Simulation summary

TiPN₃ in Cc by r2SCAN => hydrostatic piezoelectric coefficient d_h 4.7 pC/N, maximum shear piezoelectric coefficient 9.0 pC/N, largest squared coupling factor of the thickness-shear mode 3.0 %
CaBaF₄ in Cmc2₁ by r2SCAN => hydrostatic piezoelectric coefficient d_h 6.3 pC/N, minimum principal strain per unit electric field along the polar axis -9.5 pC/N, maximum shear piezoelectric coefficient 24.1 pC/N, largest squared coupling factor of the thickness-shear mode 5.9 %